Calculated properties

Task: estimate the r2SCAN meta-GGA result for Ga$_2$Rh (space group #62).
Answer: reflectance (450 nm) 50 %, reflectance (550 nm) 47 %, reflectance (633 nm) 48 % and reflectance (650 nm) 48 %

Q: What does r2SCAN meta-GGA give for Ag$_2$ZnS$_4$C$_4$N$_4$ (space group #15)?
A: The electron density of states mass is 1.9 m_e, the effective density of conduction states at 300 K is 6.5e+19 per cm³, the distance to the next conduction band is 0.44 eV, the hole mass is 7.2 m_e, the hole density of states mass is 7.9 m_e and the effective density of valence states at 300 K is 5.6e+20 per cm³.

Q: What does DFT (PBEsol) give for TiRhPt (space group P63/mmc)?
A: The density of states within about 0.2 eV of the Fermi level is 0.720 states/eV per atom, the shear modulus (Hill average) is 71.94 GPa, the Young's modulus (Hill average) is 196.2 GPa, the elastic constant C11 is 383.1 GPa, the elastic constant C12 is 202.2 GPa and the elastic constant C13 is 147.3 GPa.

Task: estimate the r2SCAN meta-GGA result for SrCd4Mg (space group P4/mmm).
Answer: lowest optical phonon at the zone centre (negative if imaginary) 53.81 cm⁻¹

Q: What does DFT (PBEsol) give for BiZrSe (space group #71) (in the ZrSbSe lattice)?
A: The density of states within about 0.2 eV of the Fermi level is 0.195 states/eV per atom.

Task: estimate the r2SCAN+rVV10 result for Bi$_3$InAg$_2$ (space group #38) (biaxially strained by +1.5% in the (001) plane, cell otherwise fixed).
Answer: density of states within about 0.2 eV of the Fermi level 0.404 states/eV per atom

Task: estimate the r2SCAN meta-GGA result for Pd$_2$Ni$_2$TiZrHfAs$_4$ (space group #6).
Answer: resistivity times mean free path along worst axis 252 ×10⁻¹⁶ Ω m²

Task: estimate the HSE06 hybrid DFT result for CdBeSSe (space group #156).
Answer: theoretical widest gap near the Fermi level 2.046 eV and theoretical gap between filled and empty levels 2.046 eV

Q: What does r2SCAN meta-GGA give for Sr2ScRh4Sb3 (space group P-4m2)?
A: The mean interband ε2 from 800 to 2500 nm is 29.

Task: estimate the r2SCAN+rVV10 result for a F$\bar{4}$3m cadmium sulfide (111)A/P$\bar{6}$m2 indium monoselenide (0001) junction.
Answer: work of separation 0.37 J/m², shortest distance across 3.06 Å and interface dipole 0.38 eV

Q: What does r2SCAN meta-GGA give for NiBaAs (space group #198)?
A: The interband ε2 (0.5 eV) is 61, the interband ε2 (0.75 eV) is 13, the interband ε2 (1 eV) is 7.1, the interband ε2 (1.25 eV) is 12, the interband ε2 (1.5 eV) is 23 and the interband ε2 (2 eV) is 12.

Q: What does HSE06+BSE give for Cs2RbAsF6 (space group Fm-3m)?
A: The binding energy of the lowest direct exciton is 1.370 eV, the energy of the lowest bright exciton is 4.476 eV and the refractive index at 589 nm with excitons is 1.650.

Task: estimate the r2SCAN meta-GGA result for NpY$_2$CeO$_8$ (space group #47).
Answer: mean electron mass 4.80 electron masses

Q: What does r2SCAN meta-GGA give for Ru$_2$SeS$_3$ (space group #4)?
A: The shear modulus is 122 GPa, the Young's modulus is 296 GPa, the Poisson ratio is 0.21, the density is 6.69 g/cm³, the hydrostatic bulk modulus is 172 GPa and the universal anisotropy index is 0.37.

Q: What does r2SCAN+U+rVV10 give for Fe$_3$Cs$_6$Br$_{14}$ (space group #1)?
A: The mean Bader basin volume (Cs) is 38.5 Å³, the mean Bader basin volume (Fe) is 12.5 Å³ and the mean Bader basin volume (Br) is 41.8 Å³.

Q: What does r2SCAN+rVV10 with HSE06 band edges give for a F substitutional on S in RbSbS$_2$ (space group #2) (Wyckoff 2i, at 0.33 0.98 0.37 in direct coordinates)?
A: The emission width at 300 K (hole capture at charge -1) is 0.39 eV.